1. KO3 (space group P21): MACE-MPA-0 (machine-learned potential) (remark: doubtful: it relaxed to a cell whose proportions differ from the given one's by over 8%) unit cell volume (Z = 2) 147.3 Å³, volume per atom 18.42 Å³
2. Hf1 S2 (space group R-3m): r²SCAN+rVV10 unit-cell volume (hexagonal axes) 405.0 Å³, number of atoms in the cell 18
3. Ge1 Si2 (space group Pm): PET-MAD-S 1.6 (machine-learned potential) cell volume V (12 atoms) 243.9 Å³, volume per atom 20.32 Å³
4. In5Ga2Sn (space group P-1): r²SCAN unit cell volume (8 atoms) 199.5 Å³
5. ordered Rb0.5Cs0.5O3 (space group Cmmm): HSE03 conventional cell volume 331.5 Å³, number of atoms in the cell 16, volume per atom 20.72 Å³
6. Y3InN4 (space group Pm-3m): PET-OMAD-S (machine-learned potential) conventional cell volume (Z = 1) 111.8 Å³
7. antifluorite Li2S: PET-MAD-S 1.6 (machine-learned potential) unit cell volume 184.1 Å³, number of formula units Z 4
8. NbRh3 (space group Pm-3m): SCAN volume of the conventional unit cell (4 atoms) 57.20 Å³
9. Be1 Cd1 S4 Zn2 (space group R3m): PBEsol unit-cell volume (hexagonal axes) 460.5 Å³, number of atoms in the cell 24
10. ScHfSb (space group I4/mmm): r²SCAN cell volume V 272.3 Å³, number of formula units Z 4
11. Ag1 P1 Se1 (space group Pnma): r²SCAN+rVV10 unit cell volume 268.2 Å³, number of formula units Z 4
12. Cd1 Co1 Cu4 O6 (space group Pmm2): SevenNet-l3i5 (machine-learned potential) (remark: not the ground state) unit cell volume (12 atoms) 135.5 Å³, volume per atom 11.30 Å³
13. Cu2 Sn1 Sr1 (space group R-3m): r²SCAN volume of the conventional unit cell (hexagonal axes) 274.2 Å³, number of atoms in the cell 12
14. O4 Sc1 Ta1 (space group P-4m2): MACE-MPA-0 (machine-learned potential) unit cell volume 64.60 Å³, number of atoms in the cell 6
15. Al6PAs3Sb2 (space group P3m1): PET-OMat-S (machine-learned potential) unit cell volume 302.1 Å³, number of formula units Z 1
16. Cs3TaS2Se2 (space group Fmm2): MS0 unit cell volume 1286 Å³, number of atoms in the cell 32
17. Ba1 In2 Ir1 (space group Cmcm): PBEsol conventional cell volume (Z = 4) 400.2 Å³
18. Co1 Ta5 W4 (space group P4/mmm): PBEsol unit cell volume (10 atoms) 160.3 Å³
19. Ga1 N8 Sc4 Y3 (space group Pmmm): PET-OMat-S (machine-learned potential) cell volume 201.8 Å³, number of atoms in the cell 16
20. Ag2 Br2 Cl3 Cs3 (space group I4/mmm): PBEsol conventional cell volume 706.8 Å³, number of atoms in the cell 20, volume per atom 35.34 Å³
21. SrCa5Zn4 (space group P4/mmm): PET-OMat-S (machine-learned potential) conventional cell volume 293.5 Å³, number of formula units Z 1, volume per atom 29.35 Å³
22. Co2 Ge3 Si1 (space group Aem2): PET-OMat-S (machine-learned potential) volume of the conventional unit cell 339.7 Å³, number of formula units Z 4
23. Ga1 Hf1 Ni12 Zn2 (space group P4/mmm): r²SCAN unit cell volume (Z = 1) 183.0 Å³, volume per atom 11.44 Å³
24. Au3 Bi1 Se4 (space group I-42m): PET-OMat-S (machine-learned potential) unit-cell volume 459.4 Å³, number of formula units Z 2